Calculated properties

## c-Zr₃N₄ (I4̄3d)
HSEsol results
cell volume V (Z = 4): 298.8 Å³

## C₁₀H₈Br₂Cl₂Bi₂Pt (P1̄)
HSE06+D3(BJ) results
unit cell volume: 368.2 Å³
number of formula units Z: 1

## VFeRhPt (Pmmm)
PET-OMat-S (machine-learned potential) results
volume of the unit cell: 54.18 Å³
number of formula units Z: 1

## BaNi₂PbSi (I4mm)
PBE results
volume of the unit cell (Z = 2): 226.3 Å³
volume per atom: 22.63 Å³